Calculated properties

Task: estimate the r2SCAN result for Ca₂Cu₇In₁₂ [P3̄].
Answer: ΔE_hull 73 meV atom⁻¹, E_coh 3.01 eV per atom, electronic density of states at the Fermi level N(EF) 0.34 per eV per atom, band value of the electronic specific heat coefficient 16.6 mJ/(mol K²) and ρ 7.29 g/cc

Experimentally, Sc5Si3 (P63/mcm) has a density of 3.299 g/cm³ (X-ray).
Q: What does r2SCAN give for Sc₅Si₃ [I4/mcm]?
A: The ΔE_hull is 52 meV atom⁻¹, the E_coh is 5.03 eV per atom, the electronic density of states at the Fermi level N(EF) is 0.74 per eV per atom, the band value of the electronic specific heat coefficient is 13.92 mJ/(mol K²) and the ρ is 3.34 g/cc.

Task: estimate the PBEsol+DMFT result for MnFeSi₂ [P2₁].
Answer: γ 17.208 mJ/(mol K²)

Task: estimate the r2SCAN result for Ag₃SnI₂F₆ [C2/m].
Answer: ΔE_hull 22 meV atom⁻¹, E_coh 3.22 eV per atom, electronic density of states at the Fermi level N(EF) 0.44 per eV per atom, band value of the electronic specific heat coefficient 12.5 mJ/(mol K²), ρ 5.70 g/cc and formation energy per atom including spin-orbit coupling -1.577 eV per atom

Q: What does PBEsol+DMFT give for B2 TiRu [Pm3̄m] (+6.75% shear strain between [001] and [110])?
A: The γ is 1.306 mJ/(mol K²).

Q: What does r2SCAN give for YBi₂O₄Cl [P4/mmm]?
A: The molar heat capacity at constant volume at 50 K is 44.0 J/(mol K), the molar heat capacity at constant volume at 100 K is 90.4 J/(mol K), the molar heat capacity at constant volume at 200 K is 144.8 J/(mol K), the molar heat capacity at constant volume at 298 K is 169.6 J/(mol K), the molar heat capacity at constant volume at 600 K is 191.2 J/(mol K) and the molar heat capacity at constant volume at 1000 K is 196.0 J/(mol K).

Task: estimate the r2SCAN result for GdAuSn [P6₃mc].
Answer: ΔE_hull 33 meV atom⁻¹, E_coh 4.45 eV per atom, electronic density of states at the Fermi level N(EF) 0.12 per eV per atom, band value of the electronic specific heat coefficient 0.84 mJ/(mol K²), ρ 10.94 g/cc and formation energy per atom including spin-orbit coupling -0.899 eV per atom

Task: estimate the PET-OMAD-S (machine-learned potential) result for CdP₄ [P2₁/c].
Answer: lowest zone-centre optic mode frequency (negative when imaginary) 24.15 cm⁻¹, average linear thermal expansion coefficient at 300 K 6.408 ppm/°C, Gruneisen gamma at 300 K 0.652, Cp (300 K) 109.05 J/(mol K) and 298.15 K entropy 149.00 J/(mol K)

Q: What does r2SCAN give for Co₂Zn₂Ga [P4/mbm]?
A: The ΔE_hull is 112 meV atom⁻¹, the E_coh is 3.05 eV per atom, the electronic density of states at the Fermi level N(EF) is 0.03 per eV per atom, the band value of the electronic specific heat coefficient is 0.30 mJ/(mol K²) and the ρ is 7.97 g/cc.

Q: What does r2SCAN give for ordered In₀.₇₅Al₀.₂₅P [P4̄3m]?
A: The equilibrium volume at 300 K is 24.46 A^3/atom, the density at 300 K is 4.20 g/cc, the static bulk modulus B0 is 74 GPa, the bulk modulus B at 0 K is 72 GPa, the bulk modulus B at 300 K is 72 GPa and the Cp(300 K) is 44.4 J/(mol K).

Task: estimate the r2SCAN+rVV10 result for β-FeSe [P4/nmm].
Answer: molar heat capacity at constant volume at 50 K 14.4 J/(mol K), molar heat capacity at constant volume at 100 K 30.6 J/(mol K), molar heat capacity at constant volume at 200 K 43.2 J/(mol K), molar heat capacity at constant volume at 298 K 46.6 J/(mol K), molar heat capacity at constant volume at 600 K 49.0 J/(mol K) and molar heat capacity at constant volume at 1000 K 49.6 J/(mol K)

Task: estimate the r2SCAN result for Ti₂Pd₈Ge [Immm].
Answer: ΔE_hull 76 meV atom⁻¹, E_coh 4.73 eV per atom, electronic density of states at the Fermi level N(EF) 0.40 per eV per atom, band value of the electronic specific heat coefficient 10.3 mJ/(mol K²) and ρ 10.08 g/cc

Task: estimate the PBEsol result for ordered Ba₀.₅Sr₀.₅Cu₂O₂ [I4̄m2].
Answer: average high-frequency dielectric constant 6.171, average linear thermal expansion coefficient at 300 K 14.51 ppm/°C, linear thermal expansion coefficient perpendicular to the c axis at 300 K 34.77 ppm/°C, linear expansion coefficient α∥c at 300 K -25.99 ppm/°C, Gruneisen gamma at 300 K 1.378 and Cp (300 K) 108.85 J/(mol K)

Q: What does r2SCAN give for TaTcRuSi [F4̄3m]?
A: The ΔE_hull is 0.0 meV atom⁻¹, the E_coh is 6.95 eV per atom, the electronic density of states at the Fermi level N(EF) is 0.05 per eV per atom, the band value of the electronic specific heat coefficient is 0.44 mJ/(mol K²), the ρ is 11.92 g/cc and the formation energy per atom including spin-orbit coupling is -0.657 eV per atom.

Q: What does r2SCAN give for Zr₄VFe₅ [P4/mmm]?
A: The ΔE_hull is 140 meV atom⁻¹, the E_coh is 5.09 eV per atom, the electronic density of states at the Fermi level N(EF) is 0.57 per eV per atom, the band value of the electronic specific heat coefficient is 13.4 mJ/(mol K²) and the ρ is 7.29 g/cc.

Q: What does r2SCAN give for Pd₅Bi [C2/m]?
A: The ΔE_hull is 0.0 meV atom⁻¹, the E_coh is 3.99 eV per atom, the electronic density of states at the Fermi level N(EF) is 0.44 per eV per atom, the band value of the electronic specific heat coefficient is 6.30 mJ/(mol K²), the ρ is 12.52 g/cc and the formation energy per atom including spin-orbit coupling is -0.154 eV per atom.

Task: estimate the PBEsol+DMFT result for TiCo [Pm-3m] (-2% biaxial strain in the (110) plane).
Answer: γ 9.172 mJ/(mol K²)

Q: What does PBEsol+DMFT give for RuSn₂ [I4/mcm]?
A: The γ is 4.914 mJ/(mol K²).

Task: estimate the r2SCAN result for CeZrTaN₃ [P2₁/m].
Answer: ΔE_hull 2 meV atom⁻¹, E_coh 7.03 eV per atom, electronic density of states at the Fermi level N(EF) 0.31 per eV per atom, band value of the electronic specific heat coefficient 4.38 mJ/(mol K²), ρ 9.85 g/cc and formation energy per atom including spin-orbit coupling -1.700 eV per atom

Task: estimate the PBEsol+DMFT result for ZrCoGa₂ [Cmcm].
Answer: γ 5.096 mJ/(mol K²)

Q: What does r2SCAN+rVV10 give for a-Si₀.₆₇Ba₀.₃₃Ox (remark: a learned potential made the glass)?
A: The vibrational entropy at 300 K is 2.29 k_B per atom and the ZPE is 87.9 meV atom⁻¹.

Task: estimate the PBEsol+DMFT result for a (101̄1)-oriented surface of Pd₂AuSn₄ [R3̄m] (11.2 Å film).
Answer: γ 4.998 mJ/(mol K²)

Task: estimate the r2SCAN result for TaPd₅Al₂ [I4/mmm].
Answer: ΔE_hull 70 meV atom⁻¹, E_coh 5.10 eV per atom, electronic density of states at the Fermi level N(EF) 0.43 per eV per atom, band value of the electronic specific heat coefficient 8.00 mJ/(mol K²), ρ 10.84 g/cc and formation energy per atom including spin-orbit coupling -0.644 eV per atom

Task: estimate the r2SCAN result for PuMnRuSi₂ [I4̄m2].
Answer: ΔE_hull 0.0 meV atom⁻¹, E_coh 5.12 eV per atom, electronic density of states at the Fermi level N(EF) 0.64 per eV per atom, band value of the electronic specific heat coefficient 7.50 mJ/(mol K²), ρ 9.13 g/cc and formation energy per atom including spin-orbit coupling -0.702 eV per atom